| crystal | space group | theory | DOS at the Fermi level (SOC included) [per eV per atom] |
|---|---|---|---|
| La4Si2Sb | #122 | r2SCAN | 0.93 |